Simulation summary

compound; space group; system; method; result
MgInAlSe4; I-4; +1% biaxial strain in the (110) plane; DD-RSH-CAM; calculated band gap 3.3 eV
rock-salt HoN(100) with a tetragonal Ta2Se(001) overlayer; -; -; r2SCAN+rVV10; "shortest distance across 3.40 Å; interface dipole 0.31 eV"
BaLaAgTe2S; Cmcm; (130) surface, ending in Ag over S; r2SCAN+rVV10; tensile surface stress averaged over directions 0.4 N/m
Zn2GeO4; P4122; -; DFT-r2SCAN; "field gradient Vzz (Ge) 1.26 ×10²¹ V/m²; field gradient's asymmetry (Ge) 0.52; quadrupole coupling size (Ge) 5.99 MHz; highest NQR line (Ge) 0.975 MHz"